With r2SCAN, we obtain for a self-trapped hole polaron in Cd₃O₂S [Cc, No. 9] (remark: no self-trapped carrier was found) an energy gain upon self-trapping of 0.00 eV.
Calculations on AuScTe2 [I-42d] (on the lattice of AgScTe2) with HSEsol yield a theoretical minimum direct band gap of 2.005 eV.
With r2SCAN, we obtain for CaSnN2 [Pna21] a shear modulus μ of 37.1 GPa, a tensile modulus of 99.2 GPa, a ν of 0.34, a mass density of 4.70 g/cm^3, a hydrostatic bulk modulus of 94.2 GPa and a Ranganathan–Ostoja-Starzewski anisotropy index of 1.5.
Calculations on the (110) SrNb₈O₁₄ surface [Pbam, No. 55] (Nb termination above 2 O, from the bulk band edges) with HSE06 yield a VBM depth below vacuum of 4.84 eV.
Calculations on LiVHP₂O₇ [P-1, No. 2] with HSE06 yield a highest V on-site moment magnitude within atom-centered spheres of 2.27 μ_B.
Calculations on MgGa2 [P6/mmm] with r2SCAN yield a mean Mg Bader volume of 6.7 Å³ and a mean Ga Bader volume of 23.7 Å³.
Calculations on mobile electrons in FeRuTe₄ [P2/m, No. 10] with r2SCAN + SOC (remark: The undoped crystal's own electrons and holes change the coefficient by 10 μV/K or more up to 10¹⁹ per cm³ at 600 K and up to 10²⁰ at 900 K, and the second set's often at heavier doping and lower temperature too. Those values, of which some even have their sign reversed, hang on the gap, and on giving electrons and holes the same relaxation time. r2SCAN usually makes a gap too narrow) yield a thermopower at 300 K for a doping level of 1e+18 cm⁻³ of -566 μV K⁻¹, a thermopower at 300 K for a doping level of 1e+19 cm⁻³ of -372 μV K⁻¹, a thermopower at 300 K for a doping level of 1e+20 cm⁻³ of -198 μV K⁻¹ and a thermopower at 300 K for a doping level of 1e+21 cm⁻³ of -92 μV K⁻¹.
Calculations on the (101) scheelite SrWO₄ surface (4.9 Å film) with HISS yield a VBM depth below vacuum of 8.65 eV.
With HSE06, we obtain for ordered Al₀.₇₅Ga₀.₂₅N [P6₃mc, No. 186] (remark: doubtful: it includes the strain energy of another functional's geometry) a ΔE_mix vs. P63mc AlN and P63mc GaN of 2.278 meV atom⁻¹.
Calculations on K3YF6 [P21/c] with r2SCAN yield a second-order elastic constant C46 of -1.6 GPa.
With PBEsol, we obtain for Ti₂Rh₂Co₃Ni [Fmmm, No. 69] a longitudinal wave velocity of the polycrystalline aggregate of 6.660 km s⁻¹, a transverse elastic wave velocity in the polycrystal of 3.709 km s⁻¹ and a Debye temperature (elastic) of 537.3 K.
Calculations on a vacancy on the Al sublattice (VAl) in Al₂CS [P-4m2, No. 115] with r2SCAN with HSE06 band edges (remark: further charges may be stable) yield an unpaired-electron count n_unp at a net charge of +3 of 0.00, an unpaired-electron count n_unp at a net charge of +2 of 1, an unpaired-electron count n_unp at a net charge of +1 of 0.00 and an unpaired-electron count n_unp at a net charge of -1 of 2.
Calculations on Pb on GaSb(110) with r2SCAN yield an interfacial energy per unit area (γ_int) of 0.469 J/m2.
Calculations on the (0001) Mg₄PdPt₂Ag surface [R-3m, No. 166] (Ag termination above Mg) with r2SCAN yield a work function Φ of 3.97 eV.
With r2SCAN + SOC, we obtain for cubic antiperovskite Ca₃BiN (remark: The undoped crystal's own electrons and holes change the coefficient by 10 μV/K or more up to 10¹⁸ per cm³ at 600 K and up to 10¹⁹ at 900 K, and the second set's often at heavier doping and lower temperature too. Those values hang on the gap, and on giving electrons and holes the same relaxation time. r2SCAN usually makes a gap too narrow. HSE06 gives these bands a gap of 0.63 eV) an undoped electrical conductivity over relaxation time at 300 K of 0.00073 ×10¹⁸ per Ω m s, an undoped electrical conductivity over relaxation time at 600 K of 0.086 ×10¹⁸ per Ω m s and an undoped electrical conductivity over relaxation time at 900 K of 0.53 ×10¹⁸ per Ω m s.
Calculations on Zr₆TiGa₂ [P-62m, No. 189] with r2SCAN yield a 400–700 nm absorption cross section per volume of a sphere in water in the small-particle limit of 14 μm²/μm³ and a 700–1350 nm absorption cross section per volume of a sphere in water in the small-particle limit of 4.3 μm²/μm³.